Calculations on ordered Ga₀.₅Al₀.₅P in P6₃mc with r²SCAN yield a volume of the conventional unit cell (8 atoms) of 163.3 Å³. Calculations on MgCdZn3Se5 in Imm2 with PET-OMat-S (machine-learned potential) yield a volume of the conventional unit cell (20 atoms) of 509.3 Å³ and a volume per atom of 25.47 Å³. With r2SCAN+rVV10, we obtain for BaSnAs in P4/nmm a volume of the conventional unit cell (Z = 2) of 202.4 Å³ and a volume per atom of 33.73 Å³. With PET-MAD-S 1.6 (machine-learned potential), we obtain for Ga₆SbPTe₄ in C2/m a volume of the conventional unit cell (24 atoms) of 559.8 Å³. Calculations on GeS in P3m1 with r2SCAN+rVV10 (remark: doubtful: it relaxed to a cell whose proportions differ from the given one's by over 8%) yield a volume of the conventional unit cell of 47.46 Å³, a number of formula units Z of 1 and a volume per atom of 23.73 Å³. Calculations on RbFe2F6 in Pnma with r2SCAN+U yield a volume of the conventional unit cell (Z = 4) of 529.6 Å³. Calculations on Au₄ZnGa₇ in P-43m with r²SCAN yield a volume of the conventional unit cell (12 atoms) of 226.4 Å³. Calculations on LaYS3 in Pnma with r²SCAN yield a volume of the conventional unit cell of 507.8 Å³ and a number of atoms in the cell of 20. Calculations on CaCuMgF₆ in P-31c with r²SCAN yield a volume of the conventional unit cell of 228.2 Å³ and a number of formula units Z of 2. Calculations on TlAgTe2 in I-42d with r²SCAN yield a volume of the conventional unit cell (Z = 4) of 564.6 Å³. With GGA-PBEsol, we obtain for AlB2-type NbB₂ in P6/mmm a volume of the conventional unit cell (Z = 1) of 27.28 Å³ and a volume per atom of 9.093 Å³. Calculations on Fe₂CoNi in P2/m with GGA-PBEsol yield a volume of the conventional unit cell (4 atoms) of 43.05 Å³. With MACE-MPA-0 (machine-learned potential), we obtain for TaW₂Ti₄V₂ in C2/m a volume of the conventional unit cell of 289.2 Å³, a number of atoms in the cell of 18 and a volume per atom of 16.07 Å³. With r²SCAN, we obtain for YThO₃I in P4/nmm a volume of the conventional unit cell of 236.0 Å³ and a number of formula units Z of 2. With r2SCAN+rVV10, we obtain for C₂₄H₁₆N₂ in P-1 a volume of the conventional unit cell (Z = 1) of 405.7 Å³. With GGA-PBEsol, we obtain for Ca₂Pt₂Si in C2/c a volume of the conventional unit cell of 404.8 Å³, a number of formula units Z of 4 and a volume per atom of 20.24 Å³. Calculations on C₁₈H₁₀Cl₂ in P-1 with r2SCAN+D3(BJ)-ATM yield a volume of the conventional unit cell of 624.1 Å³ and a number of atoms in the cell of 60. With GGA-PBEsol, we obtain for Au₇Sn in Fm-3m a volume of the conventional unit cell (32 atoms) of 565.2 Å³. Calculations on PdIrGe2 in Pmc21 with r²SCAN yield a volume of the conventional unit cell (8 atoms) of 126.8 Å³. With GGA-PBEsol, we obtain for CrAu₂ in Pnma (remark: not the ground state) a volume of the conventional unit cell (12 atoms) of 195.4 Å³ and a volume per atom of 16.28 Å³. Calculations on ordered Zr₁.₅Ti₀.₅BiSb in P3m1 with GGA-PBEsol yield a volume of the conventional unit cell of 193.0 Å³, a number of atoms in the cell of 8 and a volume per atom of 24.13 Å³. With r²SCAN, we obtain for LaNi₄Zn in Cmmm a volume of the conventional unit cell (Z = 2) of 173.8 Å³ and a volume per atom of 14.48 Å³. With BEEF-vdW, we obtain for Zr₄S₂Se₅Te in P3m1 a volume of the conventional unit cell of 332.9 Å³ and a number of formula units Z of 1. Calculations on melilite-type Gd₂Be₂GeO₇ with r²SCAN yield a volume of the conventional unit cell of 269.5 Å³ and a number of formula units Z of 2.